Simulation summary

Calculations on AlCuSeS [I2_12_12_1] with r2SCAN yield a formation energy of -0.86 eV/atom.
Calculations on Cd2OS [I-42d] with r2SCAN yield a formation energy of -0.96 eV/atom.
Calculations on antiperovskite InNd3N [Pm-3m] with r2SCAN yield a formation energy of -1.04 eV/atom.
Calculations on PdRhO2 [R-3m] with r2SCAN yield a formation energy of -0.74 eV/atom.
Calculations on Sn4Cd3S3Se4 [R3m] with PBEsol yield a formation energy of -0.46 eV/atom.
With r2SCAN, we obtain for Co2MnSe4 [Fd-3m] a formation energy of -0.48 eV/atom.
With HSE06, we obtain for wurtzite BeS (remark: doubtful: it includes the strain energy of another functional's geometry) a formation energy of -1.17 eV/atom. When BeS (zincblende, F-43m) is measured, the formation enthalpy is -56 kcal/mol (298.15 K, solution calorimetry).
Calculations on Sn4As7N [R3] with vdW-DF-cx (remark: doubtful: it includes the strain energy of another functional's geometry) yield a formation energy of 0.11 eV/atom.
With r2SCAN+D4, we obtain for rhombohedral GeTe a formation energy of -0.04 eV/atom. In the lab, it shows a formation enthalpy of -0.169 eV/atom (298 K).
With r2SCAN+U, we obtain for Ni2CuRb3F9 [C2/m] a formation energy of -2.55 eV/atom.
With LDA, we obtain for La2SSe2 [Cmcm] a formation energy of -2.10 eV/atom.
Calculations on MnRbCs2F6 [I4/m] with r2SCAN+U yield a formation energy of -3.00 eV/atom.